Task: estimate the r2SCAN meta-GGA result for AlBa₂SbO₆ (space group Fm3̄m, #225).
Answer: nearest-neighbour bond length d(Al–O) 1.97 Å, nearest-neighbour bond length d(Sb–O) 2.01 Å and nearest-neighbour bond length d(Ba–O) 2.82 Å

Q: What does r2SCAN+rVV10 give for C₁₅H₁₀F₃NO₂ (space group P2₁, #4)?
A: The m* of holes at 2° from the c-axis is 1.6 m_0 and the m*h,b is 2.0 m_0.

Q: What does r2SCAN+rVV10 give for I-42m Cu2CdGeSe4(001) on F-43m CdS(100)?
A: The work of separation is 1.05 J m⁻², the smallest cross-interface atomic separation is 2.26 Å and the interface dipole potential step ΔV is -0.29 eV.

Q: What does r2SCAN meta-GGA give for the InPt₅Si (1 1 2) surface (space group P4/mmm, #123) (outermost layer 2 Pt, subsurface PtInSi)?
A: The surface formation energy is 1.64 J m⁻².

Q: What does r2SCAN meta-GGA give for Sc5AlN6 (space group Pmmm)?
A: The mh* (harmonic average over directions) is 0.370 m_0.

Q: What does DFT (PBEsol) give for LuSbO3 (space group R3m)?
A: The static dielectric constant κ is 9.1.

Q: What does r2SCAN with HSE06 band edges give for Na_Dy in bixbyite dysprosium(III) oxide (Wyckoff position 8a at (0, 0, 0), chemical potentials most favourable to the defect) (remark: further charges may be stable)?
A: The defect formation energy at the valence band maximum (q = 0) is 4.05 eV, the defect formation energy at the valence band maximum (q = -1) is 4.39 eV and the defect formation energy at the valence band maximum (q = -2) is 5.87 eV.

Q: What does r2SCAN+U give for Fe₂Ti₃WP₆O₂₄ (space group P1, #1)?
A: The P 3p orbital occupancy per atom is 1.0, the mean energy of the filled phosphorus 3p states measured from the valence band edge is -7.66 eV, the O 2p orbital occupancy per atom is 5.0 and the mean energy of the filled oxygen 2p states measured from the valence band edge is -5.43 eV.

Task: estimate the r2SCAN meta-GGA result for FeCoRh2 (space group I-4m2).
Answer: R(450 nm) 66 %, R(550 nm) 66 %, R(633 nm) 65 % and R(650 nm) 64 %

Q: What does DFT (PBEsol) give for Br_Cl in a sheet of ScOCl (scandium oxychloride) (1 out of 8)?
A: The substitution energy is 0.41 eV.

Task: estimate the r2SCAN+U result for V2O3F (space group C2).
Answer: mean-field transition temperature TMF 267 K and asymptotic Curie temperature 112 K
Experiment gives V2O3F (rutile, P42/mnm) a Curie-Weiss temperature of -70 K.

Q: What does HSE06 + SOC give for p-type carriers in BaP₃ (space group P2₁/c, #14)?
A: The S (600 K, doping 1e+18 cm⁻³) is 724 μV K⁻¹, the S (600 K, doping 1e+19 cm⁻³) is 525 μV K⁻¹, the S (600 K, doping 1e+20 cm⁻³) is 329 μV K⁻¹ and the S (600 K, doping 1e+21 cm⁻³) is 139 μV K⁻¹.

Task: estimate the r2SCAN+rVV10 result for NbGaGe (space group Cmcm).
Answer: B0 150 GPa

Task: estimate the r2SCAN+rVV10 result for AuLaBaSe₃ (space group P2₁/m, #11).
Answer: C11 58.8 GPa, C12 32.5 GPa, C13 32.2 GPa, C22 96.9 GPa, C23 27.0 GPa and C33 79.0 GPa

Task: estimate the r2SCAN meta-GGA result for In₃Sr₂ (space group Fdd2, #43).
Answer: Im ε_inter at ħω = 3 eV 10 and Im ε_inter at ħω = 5 eV 4.0

Q: What does r2SCAN meta-GGA give for NiZrB₄ (space group Pbam, #55)?
A: The average volume of zirconium atoms by Bader partitioning is 11.5 Å³, the average volume of nickel atoms by Bader partitioning is 9.4 Å³ and the average volume of boron atoms by Bader partitioning is 8.1 Å³.

Q: What does HSE06 hybrid DFT give for PtY₈Te₄Se₃ (space group R3̄m, #166)?
A: The theoretical electronic band gap is 0.00 eV.

Task: estimate the r2SCAN meta-GGA result for CaSr₂BN₃ (space group P4/mmm, #123).
Answer: electron Fröhlich parameter αe 2.14, conduction-band polaron binding energy 88 meV, electron polaron effective mass 0.51 m_0, Fröhlich coupling constant α for holes 3.65 and hole polaron binding energy 150 meV

Q: What does r2SCAN meta-GGA give for Rb₅SbO₅ (space group C2, #5)?
A: The B0 is 29 GPa.

Task: estimate the r2SCAN with HSE06 band edges result for Li on Sr's site in Sr(OH)2 (space group Pnma) (in the growth that favours it most) (remark: further charges may be stable).
Answer: defect formation energy at the valence band maximum (q = 0) 1.93 eV and defect formation energy at the valence band maximum (q = -1) 3.75 eV

Q: What does r2SCAN+rVV10 shifted to the HSE06 gap give for GaAs (space group P42/mnm)?
A: The ordinary refractive index at 589 nm is 3.60 and the RI at 589 nm (along c) is 3.48.
Experimentally, GaAs (F-43m) has a refractive index of 3.37 (near infrared) and a refractive index of 3.4 (infrared).

Q: What does PBEsol+DMFT at 600 K with a fixed double counting give for Co2NbGa (space group Fm-3m)?
A: The magnetic-ion contribution to the states at the poorer edge of the DMFT gap (0 if there is no gap or a wide band sets it) is 0.00 %.

Task: estimate the r2SCAN meta-GGA result for InTaO₄ (indium tantalate) (space group Pnc2, #30) (T = 300 K).
Answer: frequency at 50% cumulative lattice thermal conductivity for 100 nm grains 85 cm-1 and frequency at 90% cumulative lattice thermal conductivity for 100 nm grains 235 cm-1

Q: What does r2SCAN + SOC give for holes in Ga2SiTe (space group I-42d) (remark: The undoped crystal's own electrons and holes change the coefficient by 10 μV/K or more up to 10¹⁸ per cm³ at 900 K, and the second set's often at heavier doping and lower temperature too. Those values hang on the gap, and on giving electrons and holes the same relaxation time. r2SCAN usually makes a gap too narrow. HSE06 gives these bands a gap of 1.28 eV)?
A: The largest ratio of power factor to scattering time at 300 K with a thermopower of at least 100 μV/K in magnitude is 5.9 ×10¹⁰ W/(m K² s) and the largest ratio of power factor to scattering time at 600 K with a thermopower of at least 100 μV/K in magnitude is 24 ×10¹⁰ W/(m K² s).

Task: estimate the r2SCAN+U shifted to the HSE06 gap result for LaV(PO4)2 (space group C2/m).
Answer: static refractive index n(0) 1.76, electronic dielectric constant 3.08, RI at 589 nm 1.78, optical anisotropy Δn in the long-wavelength limit 0.056, Δn at 589 nm 0.061 and Abbe number 42

Task: estimate the r2SCAN shifted to the HSE06 gap result for MgAm2(BO3)2 (space group C2/m).
Answer: theoretical blueshift of the absorption onset from the bandgap 0.13 eV, direct-transition absorption onset at α = 10 × 10⁴ cm⁻¹ 2.42 eV, 589 nm absorption coefficient due to k-conserving transitions 4.9 per μm and ideal PCE at 0.5 μm absorber thickness (direct transitions only) 25.0 %

Task: estimate the r2SCAN meta-GGA result for CaSrSb (space group I4/mmm, #139).
Answer: mh* (Fröhlich model) 1.6 m_0 and me* (Fröhlich model) 0.31 m_0

Task: estimate the optB86b-vdW result for (SF3)(BF4) (space group R3).
Answer: modulus of rigidity (G) 3.1 GPa and Young's modulus (Y) 8.2 GPa

Q: What does r2SCAN meta-GGA give for ordered Mg₂.₅Zn₀.₅Pd₂ (space group P4/mmm, #123)?
A: The Pd 4d orbital occupancy per atom is 9.7, the barycentre of the filled part of the Pd 4d band referenced to the Fermi energy is -3.24 eV, the Zn 3d orbital occupancy per atom is 10 and the barycentre of the filled part of the Zn 3d band referenced to the Fermi energy is -7.61 eV.

Task: estimate the r2SCAN + SOC result for ThSF₂ (space group Pmmn, #59).
Answer: spin splitting of the valence band 0.00 meV, valence-band spin-splitting coefficient α 0.00 eV Å, conduction band spin-splitting energy 0.00 meV and CB spin-splitting coefficient α 0.00 eV Å

Q: What does r2SCAN+rVV10 give for CeAg₂KCl₈ (space group P1̄, #2)?
A: The splitting between the top valence band and the next same-spin band is 0.07 eV.

Q: What does optPBE-vdW give for a neutral Ir vacancy in SrIr2Zn (space group R-3m) (32-atom cell)?
A: The electronic density of states near the Fermi level (within about 0.4 eV) is 0.665 states/eV per atom.